{"compound": "cubic MgRbF3", "method": "r2SCAN+rVV10", "unit-cell volume (5 atoms) [Å³]": 65.90}